Calculated properties

RbLiZn3O4 [Cm, no. 8]; r²SCAN; conventional cell volume (18 atoms) 227.1 Å³
YCuIn [P-62m, no. 189]; r²SCAN; conventional cell volume (Z = 3) 188.4 Å³
Pd8Ag [I4/mmm, no. 139]; GFN1-xTB (tight binding); conventional cell volume (Z = 2) 291.9 Å³; volume per atom 16.21 Å³
Na4O(OH)2 [I4/mmm, no. 139]; r2SCAN+rVV10; conventional cell volume (Z = 2) 225.7 Å³
Mg3Si2GeN3P3 [P31m, no. 157]; MACE-MPA-0 (machine-learned potential); conventional cell volume (12 atoms) 189.7 Å³
potassium tantalate [R-3, no. 148]; GGA-PBEsol; conventional cell volume (hexagonal axes) 454.2 Å³; number of atoms in the cell 30
Li2BiCo3O8 [R-3m, no. 166]; r2SCAN+U; conventional cell volume (hexagonal axes, Z = 3) 425.9 Å³; volume per atom 10.14 Å³
ScAlN2 [P4/mmm, no. 123]; GGA-PBEsol; conventional cell volume (4 atoms) 39.79 Å³
Ba2WRe2O12 [P-1, no. 2]; r²SCAN; conventional cell volume 618.5 Å³; number of formula units Z 2
YGaTe2 [Amm2, no. 38]; HSE; conventional cell volume 211.7 Å³; number of atoms in the cell 8
NiSnSe [P2_13, no. 198]; GGA-PBE; conventional cell volume (Z = 4) 228.1 Å³
pyroxene-type iron metagermanate; r2SCAN+U; conventional cell volume (40 atoms) 459.2 Å³
Sc3CuIn3Si2 [P-62m, no. 189]; GGA-PBEsol; conventional cell volume (Z = 1) 168.2 Å³
CrTiCN [Cm, no. 8]; GGA-PBEsol; conventional cell volume (Z = 2) 71.78 Å³; volume per atom 8.973 Å³
Mn2IrSi [I-4m2, no. 119]; r²SCAN; conventional cell volume 105.7 Å³; number of formula units Z 2; volume per atom 13.21 Å³
MgCd2ZnSe4 [R3m]; MACE-MPA-0 (machine-learned potential); conventional cell volume (hexagonal axes) 666.5 Å³; number of atoms in the cell 24
AuGa [P213]; GGA-PBEsol; conventional cell volume (8 atoms) 140.3 Å³
Heusler MnNi2Sb; GGA-PBEsol; conventional cell volume (Z = 4) 212.2 Å³; volume per atom 13.26 Å³
AlBN2 [Pmma, no. 51]; rev-vdW-DF2; conventional cell volume 93.37 Å³; number of formula units Z 2
AuAsSe [P21/c]; r2SCAN+rVV10; conventional cell volume 286.6 Å³; number of atoms in the cell 12; volume per atom 23.88 Å³
ScMgZnIn [Pmmm, no. 47]; r²SCAN; conventional cell volume (Z = 1) 80.00 Å³
PdAu4SnAs2 [Immm, no. 71]; PET-MAD-S 1.6 (machine-learned potential); conventional cell volume 310.1 Å³; number of formula units Z 2
LiSrRhF6 [P312, no. 149]; HSE; conventional cell volume 126.1 Å³; number of atoms in the cell 9
CaGeCl4 [C2/m, no. 12]; rVV10; conventional cell volume 320.2 Å³; number of atoms in the cell 12